First-principles data

Calculations on PdAuAl2 (P-3m1) with DFT-LDA yield a cell volume of 67.49 Å³ and a number of atoms in the cell of 4.
Calculations on SnGe2SiO8 (Cmmm) with DFT-LDA yield a cell volume of 225.1 Å³, a number of atoms in the cell of 24 and a volume per atom of 9.379 Å³.
With GGA-PBEsol, we obtain for NbVAu (Cmmm) a cell volume (Z = 4) of 189.0 Å³ and a volume per atom of 15.75 Å³.
With GGA-PBEsol, we obtain for MgLa2Zn3 (P4/mmm) a cell volume (6 atoms) of 134.2 Å³.
Calculations on Cu2TlIn5P4S4 (I-42m) with GGA-PBEsol yield a cell volume (32 atoms) of 743.8 Å³ and a volume per atom of 23.24 Å³.
With r2SCAN+rVV10, we obtain for BaCa2 (P-3m1) a cell volume (3 atoms) of 145.6 Å³.
With r2SCAN+U, we obtain for Ba2CrO4 (P21/m) a cell volume of 240.5 Å³, a number of formula units Z of 2 and a volume per atom of 17.18 Å³.
Calculations on LiEuGa (P63mc) with PBE+U yield a cell volume (24 atoms) of 603.6 Å³ and a volume per atom of 25.15 Å³.
With SevenNet-0 (machine-learned potential), we obtain for Co2CdSi (P4/mmm) a cell volume of 51.97 Å³, a number of atoms in the cell of 4 and a volume per atom of 12.99 Å³.
Calculations on PdNiGe2 (Pmn21) with GGA-PBE yield a cell volume of 123.5 Å³ and a number of formula units Z of 2.
Calculations on Ti2SiWC4 (Cm) with r²SCAN yield a cell volume (Z = 2) of 197.1 Å³.
Calculations on Ru2IrO6 (P42/mnm) with GGA-PBE yield a cell volume of 192.8 Å³ and a number of atoms in the cell of 18.